Computed values

Compound	Symmetry	Method	Result
As$_{2}$InK$_{3}$	No. 72	r2SCAN+rVV10	unit cell volume 790.1 Å³; number of atoms in the cell 24
Bi$_{4}$CoNi$_{3}$Zr$_{4}$	No. 215	HSE06	unit cell volume 237.8 Å³; number of atoms in the cell 12
CrFeLaMnN$_{4}$	No. 129	r2SCAN	unit cell volume (16 atoms) 192.5 Å³
alpha-C$_{2}$SiTi$_{3}$	-	r2SCAN+SOC	unit cell volume 144.1 Å³; number of formula units Z 2
CsWNF4	P4cc	r2SCAN	unit cell volume (14 atoms) 270.9 Å³
Br$_{2}$I$_{2}$Ti	No. 65	r2SCAN+D3(BJ)	unit cell volume 322.5 Å³; number of atoms in the cell 10
Al$_{2}$O$_{6}$ScTi	No. 146	PBEsol	unit cell volume (hexagonal axes) 289.2 Å³; number of formula units Z 3
beta-silicon nitride	No. 176	PET-OMat-S+D3(BJ) (machine-learned potential)	unit cell volume 146.1 Å³; number of formula units Z 2
BiMn$_{3}$N$_{3}$Ra$_{3}$	No. 69	r2SCAN	unit cell volume (80 atoms) 1805 Å³
MnGa2MoO8	Cmmm	r2SCAN+U	unit cell volume (24 atoms) 244.1 Å³
CuDyP$_{2}$	No. 119	PET-OMat-S (machine-learned potential)	unit cell volume 141.5 Å³; number of atoms in the cell 8
ErFe3N4	Amm2, orthorhombic	r2SCAN	unit cell volume (64 atoms) 764.8 Å³
SeTe$_{3}$Ti$_{2}$	No. 11	rev-vdW-DF2	unit cell volume 309.3 Å³; number of formula units Z 2; volume per atom 25.77 Å³
ordered Ba$_{0.5}$Sr$_{0.5}$LaAg$_{4}$	No. 71	PBEsol	unit cell volume 611.7 Å³; number of atoms in the cell 24; volume per atom 25.49 Å³
BCaNi$_{4}$	No. 191	PBEsol	unit cell volume (Z = 2) 144.5 Å³
Al$_{3}$GaSn$_{4}$Te$_{4}$	No. 6	r2SCAN+D3(BJ)	unit cell volume 389.4 Å³; number of formula units Z 1
INZn$_{2}$	No. 62	r2SCAN	unit cell volume 317.1 Å³; number of formula units Z 4
HfTaW4C4	P2/m	r2SCAN	unit cell volume 121.1 Å³; number of formula units Z 1
Ag$_{2}$GaLi	No. 225	PBE	unit cell volume (16 atoms) 259.0 Å³
K3PtO4	I4/mmm	r2SCAN	unit cell volume (Z = 2) 281.1 Å³
ordered HgSe$_{0.5}$S$_{0.25}$Te$_{0.25}$	No. 38	r2SCAN+D3(BJ)-ATM	unit cell volume 475.2 Å³; number of atoms in the cell 16
romarchite (tin monoxide)	-	LDA	unit cell volume 66.69 Å³; number of formula units Z 2; volume per atom 16.67 Å³
ordered In$_{0.5}$Ga$_{0.5}$S$_{0.5}$Te$_{0.5}$	No. 46	PBEsol	unit cell volume (16 atoms) 413.1 Å³
O$_{9}$Ru$_{2}$Si$_{2}$	No. 8	r2SCAN+rVV10	unit cell volume (26 atoms) 323.7 Å³
C$_{2}$N$_{2}$NbTi$_{5}$	No. 5	GFN1-xTB (tight binding)	unit cell volume (20 atoms) 212.1 Å³
Ta2TeSe	R3m	optB86b-vdW	unit cell volume (hexagonal axes) 271.4 Å³; number of atoms in the cell 12
O$_{8}$P$_{2}$SrV	No. 12	HSE12s	unit cell volume (24 atoms) 302.6 Å³
CdCu$_{2}$O$_{2}$Se$_{2}$Sr$_{2}$	No. 139	MACE-MPA-0 (machine-learned potential)	unit cell volume (Z = 2) 335.6 Å³; volume per atom 18.65 Å³
copper selenophosphate	No. 121	HSE06	unit cell volume 332.8 Å³; number of atoms in the cell 16
SnMoS4	Cm	LDA	unit cell volume (12 atoms) 227.3 Å³
ClCoO$_{3}$Sr$_{2}$	No. 13	r2SCAN+U	unit cell volume (28 atoms) 439.3 Å³
AgCsH$_{2}$	No. 123	r2SCAN+rVV10	unit cell volume 91.84 Å³; number of atoms in the cell 4; volume per atom 22.96 Å³